Simulation summary

DFT (r2SCAN) gives Y₉Sn₄S₁₀ [Cmmm] a width of the hyperbolic range of photon energy of 0.71 eV, a chroma C* of 14, a lightness L* of 62, a redness a* of 5, a yellowness b* of 13 and a least plasma energy over polarisations of 0.75 eV.
DFT (r2SCAN) gives 1T-silicon ditelluride a width of the hyperbolic range of photon energy of 0.15 eV, a chroma C* of 12, a lightness L* of 67, a redness a* of 12, a yellowness b* of -3 and a least plasma energy over polarisations of 2.08 eV.